At the r2SCAN+rVV10 level, Cs₂NaRuCl₆ (P3̄m1, #164) shows a magnitude of C_Q(Na) of 1.16 MHz, a highest ν_NQR(Na) of 0.581 MHz, an electric field gradient V_zz at Ru of 17.4 ×10²¹ V/m², a (V_xx − V_yy)/V_zz at the Ru site of 0.69, a magnitude of C_Q(Ru) of 194 MHz and a highest ν_NQR(Ru) of 53.9 MHz. At the DFT (r2SCAN) level, CoPdZn₂ (P4/mmm, #123) shows a magnitude of C_Q(Pd) of 64.7 MHz, a highest ν_NQR(Pd) of 19.4 MHz, an electric field gradient V_zz at Zn of -1.61 ×10²¹ V/m², a (V_xx − V_yy)/V_zz at the Zn site of 0.00, a magnitude of C_Q(Zn) of 4.76 MHz and a highest ν_NQR(Zn) of 1.43 MHz. According to DFT (r2SCAN), BiZnIn₂O₆ (R3, #146) has a magnitude of C_Q(Zn) of 7.38 MHz and a highest ν_NQR(Zn) of 2.21 MHz. According to DFT (r2SCAN), La₁₂Ni₆P (Im3̄, #204) has a magnitude of C_Q(Ni) of 27.6 MHz, a highest ν_NQR(Ni) of 14.2 MHz and an electric field gradient V_zz at P of 0.00 ×10²¹ V/m². At the DFT (r2SCAN) level, ScMgAu₂Zn₂ (P3̄m1, #164) shows a magnitude of C_Q(Mg) of 3.72 MHz, a highest ν_NQR(Mg) of 1.11 MHz, an electric field gradient V_zz at Zn of 8.53 ×10²¹ V/m², a (V_xx − V_yy)/V_zz at the Zn site of 0.00, a magnitude of C_Q(Zn) of 25.2 MHz and a highest ν_NQR(Zn) of 7.55 MHz. According to r2SCAN+U, SrIn₂NpF₈ (Pmmm, #47) has a magnitude of C_Q(In) of 69.7 MHz and a highest ν_NQR(In) of 11.4 MHz. According to DFT (r2SCAN), LaHfSbO₆ (P3̄1c, #163) has a magnitude of C_Q(Hf) of 1263 MHz, a highest ν_NQR(Hf) of 271 MHz, an electric field gradient V_zz at Sb of 1.78 ×10²¹ V/m², a (V_xx − V_yy)/V_zz at the Sb site of 0.00, a magnitude of C_Q(Sb) of 23.4 MHz and a highest ν_NQR(Sb) of 7.01 MHz. According to r2SCAN+rVV10, NaHgReO₄ (Cmcm, #63) has a magnitude of C_Q(Re) of 352 MHz and a highest ν_NQR(Re) of 95.3 MHz. At the r2SCAN+rVV10 level, Rb₂CaCe₂Se₆ (C2/m, #12) shows a magnitude of C_Q(Ca) of 0.960 MHz, a highest ν_NQR(Ca) of 0.204 MHz, an electric field gradient V_zz at Ce of 5.13 ×10²¹ V/m² and a (V_xx − V_yy)/V_zz at the Ce site of 0.07. At the r2SCAN+U level, Cu2AlCrO4 (P-3m1) shows a magnitude of C_Q(Al) of 4.28 MHz, a highest ν_NQR(Al) of 1.28 MHz, an electric field gradient V_zz at Cr of 0.93 ×10²¹ V/m², a (V_xx − V_yy)/V_zz at the Cr site of 0.41, a magnitude of C_Q(Cr) of 3.38 MHz and a highest ν_NQR(Cr) of 1.74 MHz. At the DFT (r2SCAN) level, Ti2CoIr2AgAl2 (P-4m2) shows a magnitude of C_Q(Co) of 3.18 MHz, a highest ν_NQR(Co) of 0.682 MHz, an electric field gradient V_zz at Ag of 1.25 ×10²¹ V/m², a (V_xx − V_yy)/V_zz at the Ag site of 0.00, an electric field gradient V_zz at Al of 0.10 ×10²¹ V/m² and a (V_xx − V_yy)/V_zz at the Al site of 0.88. At the DFT (r2SCAN) level, Mn₂Fe₄Al₂C (P4/mmm, #123) shows a magnitude of C_Q(Al) of 0.454 MHz, a highest ν_NQR(Al) of 0.136 MHz, an electric field gradient V_zz at C of -0.10 ×10²¹ V/m² and a (V_xx − V_yy)/V_zz at the C site of 0.00.